1. K3Au3As2 (R-3m): r2SCAN+rVV10 (remark: without LO-TO splitting) highest phonon wavenumber at q = 0 (without LO–TO splitting) 227 1/cm
2. YSc2Al (P4/mmm): r²SCAN free-carrier plasma energy without interband screening 3.01 eV, smallest eigenvalue of the unscreened plasma frequency tensor 2.84 eV, energy of the lowest plasmon mode 12.96 eV, plasmonic figure of merit −ε′/ε″ at 633 nm 0.54, solar absorptivity of the opaque material 41 %, T_lum (film thickness 10 nm) 34 %
3. ZnGa2S4 (P-42m), Co_Zn: r2SCAN with HSE06 band edges (remark: further charges may be stable) donor level (0/1+) above E_v 0.60 eV, donor level (0/1+) below E_c 2.57 eV, acceptor level (1-/0) above E_v 2.63 eV, acceptor level (1-/0) below E_c 0.55 eV
4. TlSn2MoF8 (P-1): HSE calculated smallest direct band-gap energy E_g,dir 2.81 eV
5. Ce3Pt5Si (Imma): r²SCAN calculated SOC-corrected band gap 0.00 eV
6. L21 YAu2In: r²SCAN min. optical phonon freq. at Γ (imag. as negative) 66.23 1/cm
7. NaScS2 (R-3m), 600 K: r²SCAN median mean free path of heat carriers 5.8 nm, median speed of heat-carrying phonons 3.0 km s⁻¹, median lifetime of the phonons responsible for heat conduction 1.9 ps
8. Na12Nb4O15(O2) (P1), (210) surface plane: r²SCAN (remark: may be polar) surface energy γ 0.94 J m⁻²